formula; symmetry; system; functional; remark; result
Ru3Ir2ZnSi4; P4/mmm; interstitial H; r²SCAN; in a cell of 40 atoms; "binding energy of one added H atom -0.52 eV; volume that one added H atom takes up 3.3 Å³"
orthorhombic LaRhZn; Pnma, orthorhombic; -; r²SCAN; -; "nearest neighbours (Rh–Zn) 2.61 Å; nearest neighbours (La–Rh) 2.85 Å"
monoclinic Na₆O₂₅Se₂W₆; C2, monoclinic; -; r²SCAN; -; "electron density of states mass 8.6 m_e; effective density of conduction states at 300 K 6.3e+20 per cm³; distance to the next conduction band 0.11 eV; hole mass 40 m_e; hole density of states mass 15 m_e; effective density of valence states at 300 K 1.5e+21 per cm³"
In₀.₃₇₅Al₀.₁₈₇₅Ga₀.₄₃₇₅As/InₓGa₁₋ₓAs (x = 0.5) heterojunction grown on In₀.₃₇₅Al₀.₆₂₅As(001); -; -; HSE06 with spin–orbit coupling; -; "electron barrier from the first layer into the second -0.226 eV; hole barrier from the first layer into the second -0.120 eV; theoretical first layer's gap 1.05 eV; theoretical second layer's gap 0.703 eV"
triclinic CsKSe₂SiTe; P-1, triclinic; -; r2SCAN+rVV10; -; "energy above hull 21 meV/atom; cohesive energy 3.43 eV/atom; density 3.78 g/cm³; formation energy with spin-orbit coupling -1.025 eV/atom"
rhombohedral Nb₄S₅; R3m, rhombohedral; -; r2SCAN+rVV10; -; "mean voltage with Li down to 0.05 V 1.11 V; capacity for Li down to 0.05 V 504 mAh/g; change of volume with Li down to 0.05 V 98 %"
monoclinic rubidium pentahydrogen diphosphate; C2/c, monoclinic; positive charge carriers (holes); r2SCAN with spin–orbit coupling; The holes are so heavy that they may hop rather than move in bands, which the calculation assumes; "Seebeck coefficient at 600 K (doping 1e+18 per cm³) 864 μV/K; Seebeck coefficient at 600 K (doping 1e+19 per cm³) 666 μV/K; Seebeck coefficient at 600 K (doping 1e+20 per cm³) 468 μV/K; Seebeck coefficient at 600 K (doping 1e+21 per cm³) 269 μV/K"
Ag2InBSe4; I-4; holes; r2SCAN with spin–orbit coupling; The undoped crystal's own electrons and holes change the coefficient by 10 μV/K or more up to 10¹⁸ per cm³ at 900 K, and the second set's often at heavier doping and lower temperature too. Those values hang on the gap, and on giving electrons and holes the same relaxation time. r2SCAN usually makes a gap too narrow. HSE06 gives these bands a gap of 1.51 eV; "highest power factor over relaxation time (300 K) 23 ×10¹⁰ W/(m K² s); highest power factor over relaxation time (600 K) 49 ×10¹⁰ W/(m K² s); highest power factor over relaxation time (900 K) 62 ×10¹⁰ W/(m K² s)"